Computed values

Crystal; Symmetry; Case; Functional; Seebeck coefficient at 300 K and a carrier concentration of 1e+18 cm⁻³ [uV/K]; Seebeck coefficient at 300 K and a carrier concentration of 1e+19 cm⁻³ [uV/K]; Seebeck coefficient at 300 K and a carrier concentration of 1e+20 cm⁻³ [uV/K]; Seebeck coefficient at 300 K and a carrier concentration of 1e+21 cm⁻³ [uV/K]
Sr2(SeO4)F2; C2/c; electrons; r²SCAN with spin–orbit coupling; -437; -244; -87; -21